Computed values

| Compound | Symmetry | System | Functional | Remark | Result |
|---|---|---|---|---|---|
| As2TeSe2 | C2/m | (101) surface | r²SCAN+rVV10 | - | surface energy 0.24 J/m2 |
| HfZrO4 | P21 | at 300 K | r2SCAN | - | frequency below which heat is carried (50%) 70 cm-1; frequency below which heat is carried (90%) 250 cm-1 |
| IrRuSr4 | No. 123 | - | r2SCAN | doubtful: the cell and its end members may not have kept one structure | energy of mixing from Sr2Ir and Sr2Ru in the Fm-3m structure -3.741 meV/atom |
| BaInRh2 | No. 194 | - | r2SCAN | - | field gradient Vzz (In) 26.7 ×10²¹ V/m²; field gradient's asymmetry (In) 0.00; quadrupole coupling size (In) 499 MHz; highest NQR line (In) 83.1 MHz |
| theta-TaN | P-6m2 | - | HSE06 with spin–orbit coupling | - | undoped conductivity over relaxation time (300 K) 3.2 ×10¹⁸ per Ω m s; undoped conductivity over relaxation time (600 K) 5.4 ×10¹⁸ per Ω m s; undoped conductivity over relaxation time (900 K) 8.4 ×10¹⁸ per Ω m s |
| Ag2Cl9CoRb3 | No. 164 | - | HSE06 | - | sizes of the largest moments within atomic spheres (Co) 2.59 μB |
| La2(SeO4)3 | R-3c | - | r2SCAN | - | isochoric specific heat at 298 K 0.447 J/(g K) |
| C24H34N2O2Si2 | No. 2 | - | r²SCAN+rVV10 | - | elastic constant (C45) -0.7 GPa; elastic constant (C46) 3.4 GPa; elastic constant (C56) -0.3 GPa |
| ordered Mg0.5Zn0.5Lu | No. 123 | with the lattice vectors of MgLa2Zn | vdW-DF2 | - | density of states within about 0.2 eV of the Fermi level 1.096 states/eV per atom; mean Fermi velocity 3.075 10⁵ m/s |
| Rb2Ca2SbP | P4mm | - | r²SCAN+rVV10 | - | energy above hull 18 meV/atom; cohesive energy 3.04 eV/atom; density 3.08 g/cm³; formation energy with spin-orbit coupling -0.965 eV/atom |
| CsGeKS2Se | No. 12 | - | r²SCAN+rVV10 | - | quadrupole coupling size (K) 1.11 MHz; highest NQR line (K) 0.578 MHz; field gradient Vzz (Ge) -8.67 ×10²¹ V/m²; field gradient's asymmetry (Ge) 0.85; quadrupole coupling size (Ge) 41.1 MHz; highest NQR line (Ge) 6.43 MHz |
| β-FeO4S(100) surface | - | outermost layer O, subsurface S and 3 O | r²SCAN+U | - | theoretical gap at face 3.53 eV |
| La3NiPd3 | No. 44 | - | r2SCAN | - | electrons per atom (filled shells, La 5d) 2.1; band centre from the Fermi level (filled shells, La 5d) -2.24 eV; electrons per atom (filled shells, La 4f) 0.2; band centre from the Fermi level (filled shells, La 4f) -2.16 eV; electrons per atom (filled shells, Ni 3d) 8.9; band centre from the Fermi level (filled shells, Ni 3d) -1.54 eV |
| CaGa2As2 | P63/mmc | Ge on As's site, in the growth that favours it most | r²SCAN with HSE06 band edges | - | formation energy with Fermi level in mid gap -0.30 eV |
| Ag2CdS4Sn | No. 7 | - | r²SCAN and r²SCAN+rVV10 | signs depend on the cell's orientation | electrons' part of the Pockels coefficient (r11) -2.29 pm/V; electrons' part of the Pockels coefficient (r21) 0.86 pm/V; electrons' part of the Pockels coefficient (r62) 0.83 pm/V; electrons' part of the Pockels coefficient (r31) 0.49 pm/V; electrons' part of the Pockels coefficient (r53) 0.48 pm/V; electrons' part of the Pockels coefficient (r23) 0.94 pm/V |
| Cl2CsKO8 | No. 166 | conduction electrons | HSE06 with spin–orbit coupling | - | highest power factor over relaxation time (300 K) 3.1 ×10¹⁰ W/(m K² s); highest power factor over relaxation time (600 K) 8.4 ×10¹⁰ W/(m K² s); highest power factor over relaxation time (900 K) 15 ×10¹⁰ W/(m K² s) |